Computed values

* monoclinic gallium sesquioxide, C$_\text{O}$–Li$_\text{i}$ complex: PBE0 (remark: the host may rearrange around C_O–Li_i(+3); the host may rearrange around C_O(+2)) E$_{bind}$ ((C$_\text{O}$-Li$_\text{i}$) (q = +3) from C$_\text{O}$ (q = +2) + Li$_\text{i}$ (q = +1), positive = bound) -0.49 eV
* monoclinic HfO2 (P21/c), Sc on Hf's site next to interstitial F: r2SCAN meta-GGA (remark: the host may rearrange around Sc_Hf–F_i(-1); Sc_Hf–F_i can rearrange into a lower defect; the host may rearrange around F_i(0); F_i can rearrange into a lower defect) E$_{bind}$ ((Sc$_\text{Hf}$-F$_\text{i}$) (q = -1) from Sc$_\text{Hf}$ (q = -1) + F$_\text{i}$ (q = 0), positive = bound) 0.21 eV